Computed values

Ni₂CoTi in Amm2, no. 38
functional: DFT (r2SCAN)
energy above hull: 33 meV/atom
cohesive energy: 5.02 eV/atom
states at Fermi level: 0.40 per eV per atom
unenhanced Sommerfeld coefficient: 3.76 mJ/(mol K²)
density: 8.13 g/cm³

Ga₃Ta₂Zr₃ in P6₃/mcm, no. 193
functional: DFT (r2SCAN)
energy above hull: 3 meV/atom
cohesive energy: 5.73 eV/atom
states at Fermi level: 0.37 per eV per atom
unenhanced Sommerfeld coefficient: 7.04 mJ/(mol K²)
density: 9.35 g/cm³
formation energy with spin-orbit coupling: -0.543 eV/atom

Fe₂Ag₂Sr₃O₅Se₂ in I4/mmm, no. 139
functional: DFT (r2SCAN)
vibrational entropy (50 K): 55 J/(mol K)
vibrational entropy (100 K): 153 J/(mol K)
vibrational entropy (200 K): 316 J/(mol K)
vibrational entropy (298 K): 434 J/(mol K)
vibrational entropy (600 K): 662 J/(mol K)
vibrational entropy (1000 K): 837 J/(mol K)

ScRh2Sn in P4/mmm
functional: DFT (r2SCAN)
energy above hull: 63 meV/atom
cohesive energy: 5.42 eV/atom
states at Fermi level: 0.43 per eV per atom
unenhanced Sommerfeld coefficient: 4.08 mJ/(mol K²)
density: 9.30 g/cm³
formation energy with spin-orbit coupling: -0.874 eV/atom

Zr₄CoS₈ in C2/m, no. 12
functional: DFT (r2SCAN)
energy above hull: 19 meV/atom
cohesive energy: 5.57 eV/atom
states at Fermi level: 0.32 per eV per atom
unenhanced Sommerfeld coefficient: 9.8 mJ/(mol K²)
density: 4.24 g/cm³

Ti₄NSe₅ in C2/m, no. 12
functional: DFT (r2SCAN)
energy above hull: 118 meV/atom
cohesive energy: 4.96 eV/atom
states at Fermi level: 0.48 per eV per atom
unenhanced Sommerfeld coefficient: 11.3 mJ/(mol K²)
density: 5.44 g/cm³

Re₂CoBa₄O₁₂ in R3̄m, no. 166
functional: r2SCAN+U
vibrational entropy (50 K): 42 J/(mol K)
vibrational entropy (100 K): 139 J/(mol K)
vibrational entropy (200 K): 315 J/(mol K)
vibrational entropy (298 K): 454 J/(mol K)
vibrational entropy (600 K): 745 J/(mol K)
vibrational entropy (1000 K): 977 J/(mol K)

amorphous Zr₅₁Si₂₉N₂₀
functional: DFT (r2SCAN)
remark: a learned potential made the glass
states at Fermi level: 0.42 per eV per atom
bare Sommerfeld coefficient: 1.2 ×10⁻⁴ k_B/K per atom